TlAsP2Te6 (P21) / DFT-PBEsol / average first-shell bond length around the Te site: 2.592 Å